r2SCAN predicts that potassium hexafluoroniobate in P42/mcm has a net magnetic moment μ of 0.0 μB per atom.
r2SCAN gives LaAg5Ba2Se5S in Cm (ε_biax = +1% in the (010) plane) a static relative permittivity of 15.
r²SCAN+rVV10 predicts that TlBaPb2Cl8 in Pmmm has an electron density-of-states effective mass of 4.8 m_e, an electron effective density of states (Nc) at room temperature of 2.6e+20 cm⁻³, an energy offset of the next same-spin conduction band of 2.85 eV, a hole mass of 3.8 m_e, a mdh* of 5.6 m_e and a 300 K effective density of valence-band states NV of 3.3e+20 cm⁻³.
r2SCAN predicts that AuGe in Fddd has an imaginary part of the interband dielectric function at 3 eV of 9.2 and an imaginary part of the interband dielectric function at 5 eV of 4.6.
r2SCAN predicts that ScLiAs2O7 in C2 has an EFG Vzz (Li) of 0.177 ×10²¹ V/m², a Li quadrupolar asymmetry parameter ηQ of 0.68, a Li quadrupolar coupling constant CQ (absolute value) of 0.171 MHz, a highest Li NQR frequency of 0.092 MHz, an EFG Vzz (Sc) of 1.73 ×10²¹ V/m² and a Sc quadrupolar asymmetry parameter ηQ of 0.46.
r2SCAN predicts that RhLaSi in P4/nmm has an EFG Vzz (Si) of 0.05 ×10²¹ V/m² and a Si quadrupolar asymmetry parameter ηQ of 0.00.
r²SCAN shifted to the HSE06 gap predicts that Pb2CdMgRb4 in C2/m has a calculated E_onset − Eg of 0.44 eV, an energy at which direct absorption first reaches 10 per micrometre of 1.33 eV, a coefficient of direct absorption for 589 nm light of 71 per μm and an ideal solar conversion efficiency of a 0.5 micron thick PV cell without phonon-assisted absorption of 1.9 %.
r2SCAN predicts that In6Y5La in Immm has a mean atoms-in-molecules (AIM) charge on La of 1.09 e, a mean atoms-in-molecules (AIM) charge on Y of 1.42 e and a mean atoms-in-molecules (AIM) charge on In of -1.36 e.
HSE06+D3 predicts that boron antimonide in F-43m has a net magnetic moment μ of 0.0 μB per atom.
r²SCAN and HSE06 gives Th2FeSe5 in C2/c a strongest infrared line wavenumber of 137 1/cm, a highest infrared intensity among the vibrational modes of 493 km/mol, an infrared intensity sum of 2743 km/mol and a maximum polar LO phonon wavenumber of 228 1/cm.
r2SCAN gives ZnOsHf2 in P21/m a B0 of 130 GPa.
r2SCAN gives Mg8Ga11Sn8As27 in I-4 a B0 of 59 GPa.
r²SCAN+rVV10 predicts that CoAg2Ge2Te5 in P21/c (remark: the magnetic order is undecided) has a net magnetic moment μ of 0.1 μB per atom.
r²SCAN+U+rVV10 gives CrRb2CsCl6 in P21/c a volume per atom of 31 Å³ per atom.
rev-vdW-DF2 gives Cu2Te3 in C2/m a volume per atom of 23 Å³ per atom.
PBEsol gives InZnZr2 in P4/mmm a D(E) averaged from about 0.4 eV below to about 0.4 eV above EF of 0.803 states/eV per atom.
PET-OMat-S (machine-learned potential) gives Cu7Zn in Fm-3m a lowest zone-centre optic mode frequency (negative when imaginary) of 102.5 1/cm.
r²SCAN+rVV10 predicts that SmKSe2 in R-3m (at 300 kelvin) has a median speed of heat-carrying phonons along the highest-κ direction of 1.5 km/s and a median τ of heat-carrying phonons along the κ_max direction of 12 ps.
rev-vdW-DF2 gives Er in P63/mmc an orientation-averaged shear modulus G of 30.1 GPa, a Young's modulus of a randomly oriented polycrystal of 74.2 GPa, an isotropic Poisson's ratio of 0.233, a single-crystal elastic constant C11 of 84.6 GPa, a single-crystal elastic constant C12 of 25.1 GPa and a single-crystal elastic constant C13 of 26.0 GPa. Experimentally, it has a shear modulus of 29.6 GPa (hcp), a Young's modulus of 73.4 GPa (hcp), a Poisson's ratio of 0.24 (hcp), a C11 of 86.34 GPa (hexagonal, single crystal, 298 K), a C12 of 30.5 GPa (hcp, single crystal, 298 K, adiabatic) and a C13 of 22.6 GPa (single crystal).
r2SCAN predicts that AlPt12Y3 in P4/mmm has a closest Pt–Al contact distance of 2.72 Å, a dNN(Pt–Pt) of 2.72 Å and a closest Y–Pt contact distance of 2.87 Å.
r2SCAN predicts that BaSr2CaNi in P4/mmm has a real part of the relative permittivity at 633 nm of -3.3 and an imaginary part of the relative permittivity at 633 nm of 9.2.
r2SCAN gives GaCuYLa in F-43m a closest La–Cu contact distance of 3.15 Å, a closest Y–Cu contact distance of 3.15 Å and a closest Y–Ga contact distance of 3.15 Å.
r2SCAN predicts that Ag2SiSeTe2 in Cmc21 has a maximum first-shell Si–neighbour separation r_max of 2.474 Å.
r²SCAN+U+rVV10 predicts that NiO2Cl in P-1 has a dNN(O–O) of 1.31 Å, a closest Ni–O contact distance of 1.96 Å and a closest Ni–Cl contact distance of 2.38 Å.